- Bi₂O₃ (#154): r2SCAN meta-GGA conventional cell volume 336.6 Å³, number of atoms in the cell 15
- Tl2Ba2CaCu2O8 (I4/mmm): vdW-DF3-opt2 volume of the conventional unit cell (Z = 2) 441.3 Å³, volume per atom 14.71 Å³
- HgZnTe₂ (#33): r2SCAN meta-GGA unit cell volume 508.6 Å³, number of formula units Z 4, volume per atom 31.79 Å³
- ScMg₄Ag (#123): r2SCAN meta-GGA unit-cell volume 127.5 Å³, number of formula units Z 1
- V₂Se₂BrCl (#6): HSE06+D3(BJ) conventional cell volume 125.8 Å³, number of formula units Z 1
- CsCl-type RuSi: r2SCAN meta-GGA unit cell volume 24.74 Å³, number of formula units Z 1, volume per atom 12.37 Å³
- L11 CoPt: GGA-PBEsol volume of the unit cell (hexagonal axes) 78.22 Å³, number of formula units Z 3, volume per atom 13.04 Å³
- Fe2NiRhGe8 (Immm): GGA-PBEsol unit cell volume 412.2 Å³, number of formula units Z 2